Be₄RuTa (F-43m, #216) by r²SCAN → K0 206 GPa
Rb4ZnCdPbSn (Cm) by GW (G0W0 from r²SCAN) → theoretical E_gap 0.8 eV
(110)-oriented In₃AuZr₄ surface (P4/mmm, #123), 8.8 Å film by HSE (remark: doubtful: it includes the strain energy of another functional's geometry) → E_surf 1.5 J m-2
Li4Mg2HgGa (P-4m2) by r²SCAN → mean Li Bader volume 4.0 Å^3, mean Mg Bader volume 10.1 Å^3, mean Hg Bader volume 53.6 Å^3, mean Ga Bader volume 51.8 Å^3
Zn-In-W-O glass (cation ratio Zn:In:W = 68:24:8) by r²SCAN+rVV10 (remark: a learned potential made the glass) → gravimetric density 6.171 g cm⁻³, elastic modulus 86.166 GPa, average cation coordination number 4.551, average bond length d_avg 2.018 Å, formation energy per atom (E_form) -1.699 eV atom⁻¹
Cd₃HgS₄ (P-43m, #215) by r²SCAN+rVV10 → volume 25 Å3/atom
AlPd₂Ba (Pmmn, #59) by PET-OMat-S (machine-learned potential) → heat of formation -0.7 eV atom⁻¹
chalcostibite CuSbS2 (Pnma) by r²SCAN → theoretical E_gap 1.0 eV [measured: optical gap 1.5 eV (surface oxidised to antimony oxide, optical measurements)]
Ir₂MgO₆ (P4₂/mnm, #136) by HSE → me* 1.60 mₑ
PBr₇ (Pnma, #62) by r²SCAN+rVV10 → bulk/shear modulus ratio 3.25, speed of longitudinal sound waves 2.11 km s⁻¹, transverse sound velocity 0.99 km s⁻¹, average sound velocity 1.11 km s⁻¹, Debye temperature TD 104 K, theoretical minimum κL 0.23 W/(m K)
TiCr₂Na₂S₆ (C2/m, #12), at 300 K by r²SCAN → 50% quantile of the κL-weighted phonon frequency distribution for a 100 nm grain size 80 1/cm, 90% quantile of the κL-weighted phonon frequency distribution for a 100 nm grain size 202 1/cm
Bi₂BaO₆ (P-31m, #162) by r²SCANh → theoretical E_gap 2.8 eV [measured: band gap 1.93 eV (PbSb2O6 type)]